First-principles data

| Formula | Method | Remark | Result |
|---|---|---|---|
| non-crystalline B₀.₆₁C₀.₂₇N₀.₁₂ (density 1.921 g/cm³) | r2SCAN+rVV10 | a learned potential made the glass | Young's modulus of elasticity 186.764 GPa; ⟨CN⟩ 3.703; bond length averaged over all bonds 1.618 Å; ΔEf 0.066 eV per atom; p -5.193 GPa |
| a-C57H28Si15 (ρ = 2.351 g/cm³) | r2SCAN+rVV10 | a learned potential made the glass | Young's modulus of elasticity 192.989 GPa; bond length averaged over all bonds 1.690 Å; ΔEf 0.290 eV per atom; p 7.266 GPa |
| non-crystalline SiCNH (atomic ratio Si:C:N:H = 14:68:13:5, density 2.509 g/cm³) | r2SCAN+rVV10 | a learned potential made the glass | Young's modulus of elasticity 251.528 GPa; ⟨CN⟩ 3.254; bond length averaged over all bonds 1.571 Å; ΔEf 0.231 eV per atom; p -0.077 GPa |